First-principles data

r2SCAN with HSE06 band edges predicts that N on O's site in BaBPO5 (space group P3221) (site 6c at 0.14 0.32 0.96) has a number of unpaired electrons (q = 0) of 1 and a number of unpaired electrons (q = -1) of 0.00. GGA-PBEsol gives LiCo$_5$ (space group P4/mmm) a minimum optical phonon frequency ω$_{min}$ at the Γ point (imaginary modes negative) of 94.52 cm^-1. SCAN gives Hf2ZrCN (space group R3m) (remark: doubtful: it includes the strain energy of another functional's geometry) a ΔE$_f$ of -1.29 eV per atom. r²SCAN gives Nb$_3$KO$_8$ (space group Cmcm) (600 K) a v$_{median}$ of heat carriers along the axis of smallest κ of 2.3 km/s and a median lifetime of heat-carrying phonons along the direction of lowest thermal conductivity of 12 ps. r2SCAN+U shifted to the HSE06 gap gives CuFeP$_2$O$_8$ (space group R3) a calculated energy difference ΔE (absorption onset minus band gap) of 0.14 eV, a direct absorption onset at α = 10 μm⁻¹ of 1.18 eV, an α$_{dir}$(589 nm) of 26 per μm and a photovoltaic efficiency limit of a 0.5 μm film from direct optical transitions of 27.6 %. r²SCAN predicts that Fe$_2$CrV$_6$ (space group P-3m1) has a worst-axis ρ$_{0λ}$ of 12.0 ×10⁻¹⁶ Ω m² and a current spin polarisation P of -23 %. r2SCAN+rVV10 gives ZnBa$_2$GeN (space group P2$_1$/m) a Zn–N nearest-neighbor distance of 1.91 Å, a Zn–Ge nearest-neighbor distance of 2.51 Å and a Ba–N nearest-neighbor distance of 2.69 Å. HSE predicts that CsPo2O6 (space group Fd-3m) has a calculated E$_g$ of 0.00 eV.